Calculated properties

- In3AgPtIrY3 (P3): PBEsol near-Fermi-level density of states (DOS, window half-width ≈ 0.4 eV) 0.561 states/eV per atom
- Na2CuCO7P (P2_1/m): r2SCAN heat of formation -1.8 eV/atom